First-principles data

PBEsol predicts that Li2HgSiS3Se (P1) has a total energy with respect to the Cm configuration with 67% unlike-atom pairs of 0.931 meV/atom.